DFT results

| crystal | symmetry | case | functional | result |
|---|---|---|---|---|
| CsBrF₂ | Pnnm, No. 58 | +1% biaxial strain in the (010) plane | r2SCAN meta-GGA | lowest zone-centre optic mode frequency (negative when imaginary) 25.79 cm-1; average electronic part of the relative permittivity 2.257; n_avg (long-wavelength limit, mean over directions) 1.502 |
| PdAlTe₄ | C2/m, No. 12 | -1.6% biaxial strain in the (001) plane | PET-OMAD-S (machine-learned potential) | lowest zone-centre optic mode frequency (negative when imaginary) 52.86 cm-1 |
| RbO₂Cl | Cmcm, No. 63 | on the lattice of KO2Cl | GGA-PBEsol | lowest zone-centre optic mode frequency (negative when imaginary) 25.19 cm-1; average electronic part of the relative permittivity 2.796; n_avg (long-wavelength limit, mean over directions) 1.672 |
| SnZr₃STe₇ | P3m1, No. 156 | -3.6% biaxial strain in the (0001) plane | rVV10 | lowest zone-centre optic mode frequency (negative when imaginary) 12.84 cm-1 |
| AgIBr₆ | Fm3̄m, No. 225 | - | DFT-LDA | lowest zone-centre optic mode frequency (negative when imaginary) -36.55 cm-1 |
| Ba₄Zn₂SbAsBi₂ | Cm, No. 8 | on the lattice of Sr4Zn2SbAsBi2 | PET-OMAD-S (machine-learned potential) | lowest zone-centre optic mode frequency (negative when imaginary) 28.70 cm-1 |
| GaAl2N3 | Imm2 | at 12 GPa | r2SCAN meta-GGA | lowest zone-centre optic mode frequency (negative when imaginary) 225.4 cm-1; average lattice thermal conductivity at room temperature 152.0 W m⁻¹ K⁻¹; κ_l,avg (300 K, no isotope scattering) 161.7 W m⁻¹ K⁻¹ |
| SrCaAu₂Ga₂ | P3̄m1, No. 164 | +1.5% uniaxial strain along [1-100] | SevenNet-0 (machine-learned potential) | lowest zone-centre optic mode frequency (negative when imaginary) 42.80 cm-1 |